Simulation summary

[r2SCAN+U] lanthanum neptunium bromide LaNpBr6 (P-6): Np-projected spin moment magnitude from a calculation with spin-orbit coupling = 3.72 μ_B, total spin moment M_spin with spin–orbit coupling (SOC) = 3.88 μB per formula unit
[r2SCAN with HSE06 band edges] barium magnesium arsenide BaMg5As4 (P-3m1), substitutional Li impurity at the Mg site, 1b position, fractional coordinates 0, 0, 0.5, optimal growth conditions for forming the defect: defect formation energy with EF halfway between the VBM and CBM = 0.07 eV
[r2SCAN meta-GGA] intermetallic InAgSn8 (C222): electronic DOS in a window of about ±0.2 eV centered on the Fermi energy = 0.465 states/eV per atom
[r2SCAN+rVV10] P63/mmc Pm(0001) on I41/amd YSi2(103): work of separation per unit area = 2.31 J/m², shortest distance across the interface = 2.84 angstrom, work function of Pm minus that of YSi2 = -0.93 eV
[HSE06 hybrid DFT] palladium boride Pd2B (Pnnm): lowest ω_opt(Γ) (< 0 if imaginary) = 99.01 cm^-1
[r2SCAN meta-GGA] titanium copper hydride Ti2CuH2 (I4/mmm): mean atomic volume = 10 Å³/atom
[r2SCAN+rVV10] KSmSe2 (R-3m), at 300 K: 50% thermal conductivity accumulation frequency = 65 cm^-1, 90% thermal conductivity accumulation frequency = 133 cm^-1
[r2SCAN meta-GGA] actinium ruthenium boride AcRu2B2 (Fddd): ⟨q_Bader⟩(Ac) = 1.71 e, ⟨q_Bader⟩(Ru) = -0.48 e, ⟨q_Bader⟩(B) = -0.38 e
[r2SCAN with HSE06 band edges] delafossite LaCuO2, substitutional C impurity at the O site, in the growth limit that most favours this defect: defect formation energy at the valence band maximum (q = 0) = 8.47 eV, defect formation energy at the valence band maximum (q = -1) = 10.93 eV, defect formation energy at the valence band maximum (q = -2) = 14.00 eV
[r2SCAN meta-GGA] Ba4Zn3Ga5 (P-6m2): shear modulus of elasticity = 19.5 GPa, E = 50.0 GPa, Poisson's ratio (μ) = 0.28, density = 5.28 g/cm³, bulk modulus B = 38.3 GPa, AU = 0.09
[DFT (PBEsol)] Ta2Ag9Ni (P4/mmm), on the lattice of Ta2Pt9Ni (remark: doubtful): largest local magnetic moment (spin contribution) = 0.499 μ_B
[HSE06+D3] carbon diselenide (P42/mnm), under 3 GPa pressure: volume strain εV = -30.64 %
[r2SCAN meta-GGA] intermetallic IrPd2Zn3Ga3 (P-62m): perceptual lightness L* = 82, a* = 0.00, colour coordinate b* = 4, chroma in the CIE L*a*b* colour space = 4
[r2SCAN+rVV10] amorphous Hf–Zr–Al–O (23.7 at.% Hf, 6.8 at.% Zr, 3.4 at.% Al and 66.1 at.% O) (remark: a learned potential made the glass; this method failed its lab check; its conductivities tend to be low): thermal conductivity at 600 K from Allen-Feldman theory = 1.05 W/(m·K)
[r2SCAN+rVV10] titanium(IV) sulfide (R-3m): effective mass of electrons in the (001) plane = 0.49 m₀, me*[001] = 1.2 m₀; vs experiment: TiS2 (C6 (CdI2 type), P-3m1): electron mass 1.5 m_e (9e+20 carriers per cm³, 298 K, n-type, slightly Ti-rich); TiS2 (C6, P-3m1): electron mass 1.5 m_e (single crystal, 9e+20 carriers per cm³, 298 K, n-type, Ti-rich)
[GAM] sodium beryllium arsenide NaBe4As3 (P4/mmm): lowest ω_opt(Γ) (< 0 if imaginary) = -27.29 cm^-1